Calculated properties

| crystal | space group | theory | result |
|---|---|---|---|
| InGa₃AlP₅ | Cm, #8 | DFT (LDA) | cell volume (20 atoms) 414.5 Å³ |
| rock-salt tin selenide | - | BEEF-vdW | volume of the conventional unit cell (Z = 4) 229.7 Å³ |
| Ga₄Al₃N₇ | Imm2, #44 | DFT (r2SCAN) | cell volume (Z = 2) 307.5 Å³ |
| InP (indium phosphide) | - | PET-MAD-S 1.6 (machine-learned potential) | cell volume 205.7 Å³; number of formula units Z 4; volume per atom 25.72 Å³ |
| Zn₄CdS₃Te₂ | P1, #1 | DFT (r2SCAN) | cell volume 239.0 Å³; number of formula units Z 1 |
| monoclinic cobalt diantimonide | P2₁/c, #14 | DFT (r2SCAN) | unit cell volume (Z = 4) 241.0 Å³; volume per atom 20.08 Å³ |
| TiRhZn | P4mm, #99 | hybrid DFT (HSE06) | cell volume 87.71 Å³; number of formula units Z 2 |
| Au₂In | P6₃/mmc, #194 | revPBE | cell volume 122.7 Å³; number of formula units Z 2 |